r²SCAN run on Cu₅Au₆Ga (No. 10) finished: volume of the conventional unit cell = 177.7 Å³, number of atoms in the cell = 12
LAK run on Au₂P₃ (No. 12) finished: volume of the conventional unit cell = 405.9 Å³, number of formula units Z = 4